a film of monoclinic Hf2Te(001) on rhombohedral Ag3AsSe3(11-20) was studied in r²SCAN+rVV10 (remark: this method failed a lab check: work of separation), where its work per unit area to separate the interface into two free surfaces equals 0.90 J/m^2. Within r²SCAN+rVV10, a film of tetragonal MnIr(110) on monoclinic TaSb2(20-1) is found to have a work per unit area to separate the interface into two free surfaces of 3.00 J/m^2, a shortest nearest-neighbour distance across the interface of 2.53 Å and a work function of MnIr minus that of TaSb2 of 0.03 eV. Within r²SCAN+rVV10, a film of cubic Ag(111) on tetragonal NbP(101) is found to have a work per unit area to separate the interface into two free surfaces of 2.08 J/m^2, a shortest nearest-neighbour distance across the interface of 2.39 Å and a work function of Ag minus that of NbP of -0.0156 eV. Within r²SCAN+rVV10, a film of trigonal MgCl2(0001) on tetragonal NbBO4(100) is found to have a work per unit area to separate the interface into two free surfaces of 0.254 J/m^2, a shortest nearest-neighbour distance across the interface of 3.12 Å and a dipole potential step across the interface of -0.0430 eV. Within r²SCAN+rVV10, Pm-3m RuAl(110) on P21/m TiS3(001) (remark: this method failed a lab check: work of separation) is found to have a work per unit area to separate the interface into two free surfaces of 1.77 J/m^2. a film of cubic CaF2(111) on cubic CaO(100) was studied in r²SCAN+rVV10, where its work per unit area to separate the interface into two free surfaces equals 0.70 J/m^2, its shortest nearest-neighbour distance across the interface equals 2.32 Å and its dipole potential step across the interface equals 0.58 eV. the Be(0001)–BeO(10−10) interface was studied in r²SCAN+rVV10 (remark: this method failed a lab check: a work of adhesion's change between two substrates), where its reversible work per unit area to separate the interface into two free surfaces equals 0.440 J/m^2, its min(W_sep, 2γ_metal) equals 0.440 J/m^2 and its Young's contact angle equals 141 degrees. Within r²SCAN+rVV10, the Cu3Au(111)–Nb2O5(110) interface (remark: this method failed a lab check: a work of adhesion's change between two substrates) is found to have a reversible work per unit area to separate the interface into two free surfaces of 0.92 J/m^2, a min(W_sep, 2γ_metal) of 0.92 J/m^2 and a Young's contact angle of 116 degrees. R-3c Ga2O3(10-11) on Pnma GeSe(100) was studied in r²SCAN+rVV10, where its work per unit area to separate the interface into two free surfaces equals 0.524 J/m^2, its shortest nearest-neighbour distance across the interface equals 1.96 Å and its dipole potential step across the interface equals 0.435 eV. Within r²SCAN+rVV10, a film of cubic NaH(100) on hexagonal AlN(10-10) is found to have a work per unit area to separate the interface into two free surfaces of 1.22 J/m^2, a shortest nearest-neighbour distance across the interface of 1.72 Å and a dipole potential step across the interface of -2.97 eV. a film of hexagonal TiB2(10-12) on cubic CrN(100) was studied in r²SCAN+rVV10 (remark: this method failed a lab check: work of separation), where its work per unit area to separate the interface into two free surfaces equals 3.64 J/m^2. Within r²SCAN+rVV10, P63/mmc Ti2GaC(10-10) on P3121 Te(10-10) (remark: this method failed a lab check: work of separation) is found to have a work per unit area to separate the interface into two free surfaces of 1.25 J/m^2. Within r²SCAN+rVV10, a film of cubic ZnAl2O4(100) on monoclinic Al2O3(100) is found to have a work per unit area to separate the interface into two free surfaces of 1.33 J/m^2, a shortest nearest-neighbour distance across the interface of 1.80 Å and a dipole potential step across the interface of -0.91 eV. Within r²SCAN+rVV10, P63cm GdInO3(10-10) on F-43m AlP(100) is found to have a work per unit area to separate the interface into two free surfaces of 1.59 J/m^2, a shortest nearest-neighbour distance across the interface of 1.71 Å and a dipole potential step across the interface of -1.67 eV. a film of cubic HoTe(100) on orthorhombic GeS(100) was studied in r²SCAN+rVV10 (remark: this method failed a lab check: work of separation), where its work per unit area to separate the interface into two free surfaces equals 1.01 J/m^2. a film of cubic NiSi2(110) on cubic AlSb(110) was studied in r²SCAN+rVV10 (remark: this method failed a lab check: work of separation), where its work per unit area to separate the interface into two free surfaces equals 1.22 J/m^2. a film of hexagonal TaSi2(10-10) on cubic HoTl(110) was studied in r²SCAN+rVV10, where its work per unit area to separate the interface into two free surfaces equals 2.81 J/m^2, its shortest nearest-neighbour distance across the interface equals 2.75 Å and its work function of TaSi2 minus that of HoTl equals 0.76 eV. P4/nmm ZrSiS(001) on I41/a CaMoO4(001) was studied in r²SCAN+rVV10 (remark: this method failed a lab check: work of separation), where its work per unit area to separate the interface into two free surfaces equals 1.15 J/m^2. a film of cubic LaAlO3(110) on tetragonal ZnGeP2(110) was studied in r²SCAN+rVV10, where its work per unit area to separate the interface into two free surfaces equals 1.48 J/m^2, its shortest nearest-neighbour distance across the interface equals 1.89 Å and its dipole potential step across the interface equals -1.79 eV. Within r²SCAN+rVV10, a film of tetragonal AuI(001) on cubic Ge(100) is found to have a work per unit area to separate the interface into two free surfaces of 0.323 J/m^2, a shortest nearest-neighbour distance across the interface of 3.00 Å and a dipole potential step across the interface of -0.649 eV. C2/m NbAs2(001) on P63/mmc C(0001) was studied in r²SCAN+rVV10, where its work per unit area to separate the interface into two free surfaces equals 0.88 J/m^2, its shortest nearest-neighbour distance across the interface equals 2.35 Å and its work function of NbAs2 minus that of C equals -0.24 eV. a film of cubic LaPt2(100) on cubic Co(100) was studied in r²SCAN+rVV10, where its work per unit area to separate the interface into two free surfaces equals 3.04 J/m^2, its shortest nearest-neighbour distance across the interface equals 2.49 Å and its work function of LaPt2 minus that of Co equals -0.500 eV. Within r²SCAN+rVV10, a film of cubic CdS(100) on cubic CsF(100) is found to have a work per unit area to separate the interface into two free surfaces of 0.535 J/m^2, a shortest nearest-neighbour distance across the interface of 2.27 Å and a dipole potential step across the interface of 1.91 eV. Within r²SCAN+rVV10, a film of orthorhombic PtF4(010) on tetragonal PbClF(001), lattice match 2 is found to have a work per unit area to separate the interface into two free surfaces of 0.494 J/m^2, a shortest nearest-neighbour distance across the interface of 2.30 Å and a dipole potential step across the interface of 2.66 eV.